Computed values

manganese silicon telluride in P-31c was studied in r2SCAN+rVV10, where its electron DOS effective mass equals 0.80 m0, its conduction-band effective DOS at 300 K equals 1.8e+19 per cm³, its ΔE to next CB (same spin) equals 0.00 eV, its opposite-spin CB edge relative to the overall CB minimum equals 0.16 eV, its hole effective mass mh* equals 0.46 m0 and its valence-band density-of-states effective mass equals 0.57 m0.

Electron carriers in P₂TeSe₆ in R3 was studied in r2SCAN + spin-orbit coupling (remark: The undoped crystal's own electrons and holes change the coefficient by 10 μV/K or more up to 10¹⁸ per cm³ at 900 K, and the second set's often at heavier doping and lower temperature too. Those values hang on the gap, and on giving electrons and holes the same relaxation time. r2SCAN usually makes a gap too narrow. HSE06 gives these bands a gap of 1.58 eV), where its thermopower at 300 K for a doping level of 1e+18 cm⁻³ equals -606 uV/K, its thermopower at 300 K for a doping level of 1e+19 cm⁻³ equals -408 uV/K, its thermopower at 300 K for a doping level of 1e+20 cm⁻³ equals -219 uV/K and its thermopower at 300 K for a doping level of 1e+21 cm⁻³ equals -62 uV/K.

Cs₂RbRhF₆ in Fm-3m was studied in DFT-r2SCAN, where its E_hull equals 0.0 meV per atom, its cohesive energy of the solid equals 3.92 eV per atom and its density equals 4.77 g/cm^3.

AgCrO₂F₂ in P2₁/m (at T = 300 K) was studied in r2SCAN+U, where its wavenumber below which modes carry 50% of the heat in a polycrystal with 100 nm grains equals 69 cm⁻¹ and its wavenumber below which modes carry 90% of the heat in a polycrystal with 100 nm grains equals 470 cm⁻¹.

A neutral Hf-on-Ta antisite in Hf5Ta2C7 in P-1 (28-atom cell) was studied in DFT-r2SCAN, where its mean radial shift ⟨Δr⟩ of the defect's first neighbours (negative if inward) equals 0.038 angstrom and its maximum host-atom displacement equals 0.048 angstrom.

Within r2SCAN+rVV10 shifted to the HSE06 gap, Bi₂MgF₁₂ in P-1 is found to have a refractive index at 589 nm at 40° to the c axis of 1.61, a n(589 nm) at 25° from the b axis of 1.62 and a n (λ = 589 nm, E at 28° to a) of 1.64.

Cs₂CdF₅ in P4/mmm was studied in DFT-r2SCAN, where its Js equals 0.063 T and its spin polarization at EF equals -100 %.

Within HSE06 + spin-orbit coupling, AgGe₂As₃ in Cc is found to have an intrinsic thermopower at 300 K with a scattering rate proportional to the density of states of -23 uV/K, an intrinsic thermopower at 600 K with a scattering rate proportional to the density of states of -28 uV/K and an intrinsic thermopower at 900 K with a scattering rate proportional to the density of states of -33 uV/K.

Within DFT-r2SCAN, KRuIO₆ in P312 is found to have an electron effective mass in the ab plane of 15 m0.

Within DFT-PBEsol, Pd₂NiF₈ in C2/m (remark: not the ground state; without LO-TO splitting) is found to have a highest-frequency Γ mode without LO–TO splitting of 543 cm⁻¹.

Be₂Si₈C₉ in P3m1 was studied in DFT-r2SCAN, where its cell volume per atom equals 9.9 Å3/atom.

Within vdW-DF3-opt1, Hf₄Cr in I4/m (constrained to the Hf₄W lattice) is found to have a near-Fermi-level density of states (DOS, window half-width ≈ 0.2 eV) of 1.268 states/eV per atom.

Within optB86b-vdW, YCuAu₂ in P4/mmm is found to have a near-Fermi-level density of states (DOS, window half-width ≈ 0.2 eV) of 0.580 states/eV per atom and an average Fermi velocity of 5.878 10⁵ m/s.

Within r2SCAN+rVV10, In₂F₃ in C2/m is found to have a bulk modulus B0 of 40 GPa.

Au₃In in P6₃/mmc was studied in DFT-r2SCAN, where its plasma energy ħω_p equals 8.48 eV, its rms band velocity at the Fermi level equals 12.9 ×10⁵ m/s, its electrical resistivity times electron MFP equals 9.11 ×10⁻¹⁶ Ω m², its minimum plasma frequency equals 8.21 eV, its largest intraband plasma frequency equals 9.00 eV and its figure of merit ρλ along the optimal transport axis equals 8.30 ×10⁻¹⁶ Ω m².

Within r2SCAN+rVV10, C₇H₇CaNO₆ in C2/c is found to have a number of electrons in occupied 2p states per C atom of 2.5, a centre of gravity of the occupied C 2p states with respect to the top of the valence band of -4.61 eV, a number of electrons in occupied 2p states per O atom of 4.9, a centre of gravity of the occupied O 2p states with respect to the top of the valence band of -2.43 eV, a number of electrons in occupied 2p states per N atom of 3.7 and a centre of gravity of the occupied N 2p states with respect to the top of the valence band of -3.35 eV.

Within WC, MgZnSi in P4₂/mmc (1:1 superlattice) is found to have a theoretical VBM–CBM gap of 0.00 eV.

Within DFT-r2SCAN, Sc2PtGe in P21/m is found to have a 11 component of the elastic stiffness tensor in Voigt notation of 204 GPa, a 12 component of the elastic stiffness tensor in Voigt notation of 87.1 GPa, a 13 component of the elastic stiffness tensor in Voigt notation of 67.1 GPa, a 22 component of the elastic stiffness tensor in Voigt notation of 194 GPa, a 23 component of the elastic stiffness tensor in Voigt notation of 95.7 GPa and a 33 component of the elastic stiffness tensor in Voigt notation of 136 GPa.

Within r2SCAN with HSE06 band edges, a Be_B center in cadmium pyroborate in P-1 (2i site, fractional coordinates 0.32, 0.87, 0.18, growth regime where this defect forms most readily) is found to have a formation energy with the Fermi level at midgap of 1.33 eV.

Eu₂Ta₂O₇Cl₂ in C2/m was studied in DFT-r2SCAN, where its zz component of the Ta electric-field-gradient tensor in its principal axis system equals 14.2 ×10²¹ V/m², its ηQ(Ta) equals 0.02, its modulus of the tantalum nuclear quadrupole coupling e²Qq/h equals 1087 MHz, its highest-frequency Ta NQR line equals 233 MHz, its zz component of the Cl electric-field-gradient tensor in its principal axis system equals 2.98 ×10²¹ V/m² and its ηQ(Cl) equals 0.63.

cubic Ac(110) grown on rhombohedral B(11-20), fit 2 was studied in r2SCAN+rVV10, where its minimum distance across the interface d_min equals 2.65 angstrom and its interfacial dipole energy equals -0.998 eV.

TlCaYCl₆ in P-31c was studied in r2SCAN shifted to the HSE06 gap + spin-orbit coupling, where its static refractive index n(0) equals 1.75, its high-frequency dielectric constant equals 3.06, its real refractive index (589 nm) equals 1.78, its long-wavelength birefringence equals 0.011, its Δn(589 nm) equals 0.010 and its Abbe number Vd equals 31.

A Li_Mg center in Ba₄MgSi₂N₆ in Fddd (at the chemical potential limit most favorable to the defect) was studied in r2SCAN with HSE06 band edges, where its formation energy (charge -1, Fermi level at VBM) equals 1.76 eV.

Within r2SCAN + spin-orbit coupling, iron antimonate in I-4m2 is found to have a magnetocrystalline anisotropy coefficient of 0.47 MJ/m³ and a MAE of 0.22 meV per magnetic atom.